Within PET-OMat-S+D3(BJ) (machine-learned potential), Ba4CaO5 (space group I4/mmm) is found to have a unit cell volume of 405.3 Å³, a number of atoms in the cell of 20 and a volume per atom of 20.26 Å³.
Within rev-vdW-DF2, YGe2SbTe5 (space group P3m1) is found to have a unit cell volume (9 atoms) of 272.6 Å³.
Within mBEEF, NiCu4 (space group I4/m) is found to have a unit cell volume of 111.8 Å³ and a number of atoms in the cell of 10.
Within r2SCAN+rVV10, AlB2-type chromium diboride is found to have a unit cell volume (Z = 1) of 23.39 Å³ and a volume per atom of 7.798 Å³.
Within DFT-PBEsol, BaMgBiF (space group P4/nmm) is found to have a unit cell volume (8 atoms) of 208.7 Å³.
Within DFT-r2SCAN, Pt4S (space group P-421c) is found to have a unit cell volume (Z = 2) of 153.2 Å³.
Within DFT-r2SCAN, RbAgSe (space group P4/nmm) is found to have a unit cell volume (6 atoms) of 169.8 Å³.
Within DFT-PBEsol, Ba2LaFeO6 (space group Fm-3m) (remark: not the ground state) is found to have a unit cell volume (Z = 4) of 577.3 Å³.